Calculated properties

the ZnSe(100) [F-43m]/Cu2CdSnS4(001) [I-42m] interface was studied in r²SCAN+rVV10, where its work of separation equals 1.07 J/m², its shortest distance across equals 2.38 Å and its interface dipole equals 0.592 eV. W(110) on top of C-terminated W2C(110) was studied in r²SCAN+rVV10, where its work of separation equals 4.45 J/m², its work of adhesion (at most twice the metal's surface energy) equals 4.45 J/m², its contact angle equals 82.1 degrees and its spacing equals 1.45 Å. Within r²SCAN+rVV10, Au(001) on top of LiGaO2(010) (remark: this method failed a lab check: a work of adhesion's change between two substrates) is found to have a work of separation of 0.930 J/m², a work of adhesion (at most twice the metal's surface energy) of 0.930 J/m² and a contact angle of 109 degrees. the Rb2HgO2(101) [I4/mmm]/K2Se3(110) [Cmc21] interface was studied in r²SCAN+rVV10, where its work of separation equals 0.46 J/m², its shortest distance across equals 2.63 Å and its interface dipole equals -0.96 eV. Within r²SCAN+rVV10, Fd-3m YRh2(110) on P21/m ZrS3(001) (remark: this method failed a lab check: work of separation) is found to have a work of separation of 2.14 J/m². Within r²SCAN+rVV10, Pbam Bi2Al4O9(001) on I4/mmm Sr3Ti2O7(001) is found to have a work of separation of 0.793 J/m², a shortest distance across of 2.29 Å and an interface dipole of 1.08 eV. Within r²SCAN+rVV10, the AgCu2PS4(010) [Pmn21]/CaTe(100) [Fm-3m] interface is found to have a work of separation of 0.37 J/m², a shortest distance across of 2.63 Å and an interface dipole of 0.45 eV. the HfIr3(100) [Pm-3m]/LaP(100) [Fm-3m] interface was studied in r²SCAN+rVV10 (remark: this method failed a lab check: work of separation), where its work of separation equals 3.22 J/m². Within r²SCAN+rVV10, the Mo2B(001) [I4/mcm]/NiAl(110) [Pm-3m] interface is found to have a work of separation of 4.14 J/m², a shortest distance across of 2.49 Å and a contact potential of 0.03 eV. Within r²SCAN+rVV10, the Na3AgO2(001) [Ibam]/BaSrTi2O6(110) [I4mm] [perovskite (100)] interface is found to have a work of separation of 1.93 J/m², a shortest distance across of 2.01 Å and an interface dipole of -4.28 eV. Within r²SCAN+rVV10, the Mo(110) [Im-3m]/MnAl(201) [P4/mmm] interface is found to have a work of separation of 4.27 J/m², a shortest distance across of 2.43 Å and a contact potential of 0.40 eV. Au(111) on WSi-ended W5Si3(110) (W5Si3 structure) was studied in r²SCAN+rVV10, where its work of separation equals 3.24 J/m², its work of adhesion (at most twice the metal's surface energy) equals 2.45 J/m², its contact angle equals 0 degrees and its spacing equals 1.97 Å. the Pt(111) [Fm-3m]/NbB2(10-11) [P6/mmm] interface was studied in r²SCAN+rVV10, where its work of separation equals 3.78 J/m², its shortest distance across equals 2.08 Å and its contact potential equals 1.45 eV. Within r²SCAN+rVV10, the NbN(10-10) [P-6m2]/YMg(110) [Pm-3m] interface, coincidence cell 3 is found to have a work of separation of 2.76 J/m², a shortest distance across of 2.08 Å and a contact potential of 1.79 eV. the HoAs(100) [Fm-3m]/Ta5B6(111) [Cmmm] interface was studied in r²SCAN+rVV10, where its work of separation equals 2.21 J/m², its shortest distance across equals 2.46 Å and its contact potential equals -0.40 eV. Pn-3m SiC2N4(100) on P21/c Ba3P14(010) was studied in r²SCAN+rVV10, where its work of separation equals 1.12 J/m², its shortest distance across equals 1.64 Å and its interface dipole equals 1.61 eV. the PdCoO2(01-12) [R-3m]/FePt(101) [P4/mmm] interface was studied in r²SCAN+rVV10, where its work of separation equals 2.44 J/m², its shortest distance across equals 1.91 Å and its contact potential equals 0.304 eV. Within r²SCAN+rVV10, Ag(001) on top of Ti-terminated Ti2AlC(0001) is found to have a work of separation of 3.10 J/m², a work of adhesion (at most twice the metal's surface energy) of 2.59 J/m², a contact angle of 0 degrees and a spacing of 2.30 Å. Within r²SCAN+rVV10, the MgPd(100) [Pm-3m]/Al2O3(01-12) [R-3c] interface (remark: this method failed a lab check: work of separation) is found to have a work of separation of 1.23 J/m². Within r²SCAN+rVV10, Ru(0001) on top of MoN(10−10) is found to have a work of separation of 3.66 J/m², a work of adhesion (at most twice the metal's surface energy) of 3.66 J/m², a contact angle of 83 degrees and a spacing of 1.68 Å. Within r²SCAN+rVV10, the TmAu(110) [Pm-3m]/ScPdSb(110) [F-43m] interface (remark: this method failed a lab check: work of separation) is found to have a work of separation of 2.16 J/m². the PbTiO3(210) [P4mm]/Ba2CaWO6(110) [I4/m] interface was studied in r²SCAN+rVV10, where its work of separation equals 1.82 J/m², its shortest distance across equals 1.83 Å and its interface dipole equals 2.00 eV. Within r²SCAN+rVV10, the Ti2AlC(0001) [P63/mmc]/BAsO4(100) [I-4] interface (remark: this method failed a lab check: work of separation) is found to have a work of separation of 4.89 J/m². Within r²SCAN+rVV10, Fm-3m TaC(100) on P212121 Ag2SiO3(001) (remark: this method failed a lab check: work of separation) is found to have a work of separation of 1.99 J/m². F-43m InSb(110) on I-4 BAsO4(100) was studied in r²SCAN+rVV10, where its work of separation equals 0.432 J/m², its shortest distance across equals 2.36 Å and its interface dipole equals -0.0601 eV. Within r²SCAN+rVV10, the Cu2SnTe3(010) [Imm2]/TaN(100) [Fm-3m] interface is found to have a work of separation of 0.949 J/m², a shortest distance across of 2.79 Å and a contact potential of 1.50 eV. Within r²SCAN+rVV10, the CdS(10-10) [P63mc]/Ag3PSe4(010) [Pmn21] interface is found to have a work of separation of 0.689 J/m², a shortest distance across of 2.49 Å and an interface dipole of 0.373 eV. P63/mmc InSe(0001) on Fdd2 Ag2O3(110) was studied in r²SCAN+rVV10, where its work of separation equals 1.01 J/m², its shortest distance across equals 1.72 Å and its interface dipole equals -1.44 eV. the KMgF3(110) [Pm-3m]/ScF3(110) [Pm-3m] interface, coincidence cell 2 was studied in r²SCAN+rVV10, where its work of separation equals 1.82 J/m², its shortest distance across equals 2.00 Å and its interface dipole equals -1.45 eV. Within r²SCAN+rVV10, C2/c Y2MoO6(100) on I41/a BaWO4(112) is found to have a work of separation of 1.03 J/m², a shortest distance across of 1.99 Å and an interface dipole of 0.13 eV. the SrN6(011) [Fddd]/InP(110) [F-43m] interface was studied in r²SCAN+rVV10, where its work of separation equals 0.62 J/m², its shortest distance across equals 2.35 Å and its interface dipole equals -0.45 eV. I-42d AgAlSe2(101) on F-43m ZnTe(110) was studied in r²SCAN+rVV10, where its work of separation equals 0.278 J/m², its shortest distance across equals 2.52 Å and its interface dipole equals 0.0323 eV.